According to vdW-DF-cx, TaW₃ (#63) has a cell volume of 260.3 Å³ and a number of formula units Z of 4.
According to r²SCAN, Zr3Pd4Si4 (Immm) has a cell volume of 355.1 Å³, a number of atoms in the cell of 22 and a volume per atom of 16.14 Å³.